Crystal; Symmetry; System; Functional; Binding energy of one added H atom [eV]; Volume that one added H atom takes up [Å³]; Change of the cell's net moment with one H atom added [μB]
ScHf2N3; P-3m1; interstitial H; r2SCAN meta-GGA; -1.47; 3.6; 0.00
InSnTe2; R-3m; hydrogen at an interstitial site; r²SCAN+rVV10; -0.88; 12.2; 0.00